LDA run on VReS3Se [P3m1] (remark: doubtful) finished: cell volume V = 99.40 Å³, number of atoms in the cell = 6
PBEsol run on Sr2TeBr2 [P-3m1, no. 164] (remark: doubtful: it relaxed to a cell whose proportions differ from the given one's by over 8%) finished: cell volume = 173.3 Å³, number of atoms in the cell = 5
PBEsol run on Zn2CdHgSe4 [I-42m, no. 121] finished: unit-cell volume = 405.4 Å³, number of formula units Z = 2
r2SCAN run on Mn2Co4SbAs [P4/mmm, no. 123] finished: cell volume (8 atoms) = 100.5 Å³
r2SCAN run on HfCu2Zn10 [Fmmm, no. 69] finished: cell volume V = 729.6 Å³, number of formula units Z = 4
PBEsol run on In4N3Sb [R3m, no. 160] finished: cell volume (hexagonal axes) = 457.9 Å³, number of formula units Z = 3
PBEsol run on Sn3Ge3N8 [R3, no. 146] finished: unit-cell volume (hexagonal axes) = 547.2 Å³, number of formula units Z = 3
PBEsol run on Ca2RhIn3 [P63/mmc, no. 194] finished: unit cell volume = 272.4 Å³, number of atoms in the cell = 12
r2SCAN run on V2Co [Fmmm, no. 69] finished: conventional cell volume (12 atoms) = 144.5 Å³
optB88-vdW run on HfZrAu2 [P4mm] finished: unit cell volume = 79.11 Å³, number of formula units Z = 1
r2SCAN run on Nb6Ga3N2 [P63/mcm, no. 193] finished: unit-cell volume = 330.7 Å³, number of atoms in the cell = 22
PBEsol run on Ti4AsN2S [P-6m2, no. 187] finished: conventional cell volume (8 atoms) = 97.07 Å³
r2SCAN run on In2Ga3P3Te2Se [Pmm2, no. 25] finished: unit-cell volume = 284.7 Å³, number of atoms in the cell = 11, volume per atom = 25.88 Å³
r2SCAN run on Lu2SnSe [R-3m, no. 166] finished: volume of the conventional unit cell (hexagonal axes) = 307.0 Å³, number of atoms in the cell = 12, volume per atom = 25.58 Å³
r2SCAN run on Li2Zr7S9 [P-31m, no. 162] finished: unit cell volume = 319.0 Å³, number of atoms in the cell = 18, volume per atom = 17.72 Å³
r2SCAN run on Ca2NiCuN [P4/mmm, no. 123] finished: conventional cell volume (5 atoms) = 87.10 Å³, volume per atom = 17.42 Å³
r2SCAN run on Sc3Co2Pd [P4/mmm, no. 123] finished: cell volume (Z = 1) = 97.99 Å³
SevenNet-l3i5 (machine-learned potential) run on MgZnO2 [R3m, no. 160] finished: volume of the conventional unit cell (hexagonal axes) = 148.0 Å³, number of formula units Z = 3
PBE run on AlNbO4 [Pmma, no. 51] finished: unit-cell volume = 160.7 Å³, number of atoms in the cell = 12
r2SCAN run on Zn(OH)2 [P212121] finished: unit-cell volume = 209.2 Å³, number of atoms in the cell = 20
MACE-MPA-0 (machine-learned potential) run on Si3C5 [P3m1, no. 156] finished: unit-cell volume (8 atoms) = 75.40 Å³, volume per atom = 9.425 Å³
SevenNet-l3i5 (machine-learned potential) run on AgAcPb2Se4 [I4/mmm, no. 139] finished: cell volume (16 atoms) = 469.4 Å³
CHGNet 0.3.0+D3(BJ) (machine-learned potential) run on W3MoSe8 [Imm2] finished: unit cell volume (24 atoms) = 479.1 Å³
PET-MAD-S 1.6 (machine-learned potential) run on CsRb2AuF4 [Imm2] finished: cell volume = 352.0 Å³, number of atoms in the cell = 16